Crystal; Space group; Functional; Result
HfCrC; P-62m, No. 189; DFT (r2SCAN); "ε2^inter(3 eV) 16; ε2^inter(5 eV) 12"
Sr2MgAu3Zn4; P-4m2; DFT (r2SCAN); "ε2^inter(0.5 eV) 71; ε2^inter(0.75 eV) 45; ε2^inter(1 eV) 30; ε2^inter(1.25 eV) 24; ε2^inter(1.5 eV) 21; ε2^inter(2 eV) 13"